Task: estimate the r2SCAN meta-GGA result for RhZnAl in I4mm.
Answer: net moment per formula unit 0.30 μB

Task: estimate the r²SCAN+rVV10 result for RbHI<sub>2</sub> in I4/mcm.
Answer: total magnetization 0.00 μB per formula unit

Q: What does r2SCAN meta-GGA give for Sr<sub>5</sub>O<sub>4</sub> in I4/m?
A: The M<sub>tot</sub> per f.u. is 0.00 μB.

Q: What does r2SCAN meta-GGA give for Ho<sub>2</sub>Mn<sub>2</sub>Fe<sub>2</sub>Ge<sub>2</sub>CN in C2/m (remark: 4f moments left out)?
A: The magnetic moment per formula unit is 0.00 μB.